formula  space group  method  result
SnMgAg2S4  P-42m  r²SCAN  unit cell volume 190.9 Å³; number of atoms in the cell 8
Ru2CeSi2  I4/mmm  GGA-PBEsol  unit cell volume 165.6 Å³; number of atoms in the cell 10
AgTiSc  P4/nmm  r²SCAN  unit cell volume 116.0 Å³; number of formula units Z 2
Bi2UO6  P-3m1  HSE  unit cell volume 123.6 Å³; number of atoms in the cell 9
SnGe2Te3  P-3m1  GGA-PBEsol  unit cell volume 164.5 Å³; number of formula units Z 1
Pt2YCa5  P-1  r²SCAN  unit cell volume (Z = 2) 493.8 Å³; volume per atom 30.86 Å³
2H delafossite copper indium oxide  -  PET-OMat-S (machine-learned potential)  unit cell volume 113.9 Å³; number of atoms in the cell 8
GaSc3O  Pmmm  HSE  unit cell volume (5 atoms) 84.24 Å³
NiMoTi2  Fm-3m  LDA  unit cell volume (Z = 4) 218.4 Å³
C6H12N2S4  P-1  PBEsol+D3(BJ)  unit cell volume 235.0 Å³; number of atoms in the cell 24
GdBi (gadolinium bismuthide)  Fm-3m  r2SCAN+rVV10  unit cell volume 255.4 Å³; number of formula units Z 4; volume per atom 31.93 Å³
InHgCsF6  Pmmm  r²SCAN  unit cell volume 192.2 Å³; number of formula units Z 1
Sn2Rh2La  P4/nmm  GGA-PBE  unit cell volume (10 atoms) 222.4 Å³
MgBe2N2  Fddd  GGA-PBE  unit cell volume (Z = 8) 318.8 Å³; volume per atom 7.970 Å³
Au3Al2GaTe6  Cm  GGA-PBE  unit cell volume 787.2 Å³; number of formula units Z 2
YGaN2  P3m1  GGA-PBEsol  unit cell volume 58.43 Å³; number of atoms in the cell 4
Nb2Te4O13  P-1  r²SCAN  unit cell volume (76 atoms) 1118 Å³; volume per atom 14.71 Å³
In3PtRhRuZr3  P-6  LDA  unit cell volume (9 atoms) 162.6 Å³
Al2PAs  R3m  PET-OMat-S (machine-learned potential)  unit cell volume (hexagonal axes, 24 atoms) 532.0 Å³
NpLaRb2Te4  P2/m  r2SCAN+rVV10  unit cell volume 317.2 Å³; number of atoms in the cell 8
CaFCl  R-3m  rVV10  unit cell volume (hexagonal axes) 366.8 Å³; number of formula units Z 6; volume per atom 20.38 Å³
NbAuSbTe4  R3m  r2SCAN+rVV10  unit cell volume (hexagonal axes, 21 atoms) 587.6 Å³
Ba4BiS2  Cmcm  LDA  unit cell volume (Z = 4) 1009 Å³
BSb  P-6m2  LDA  unit cell volume (4 atoms) 86.61 Å³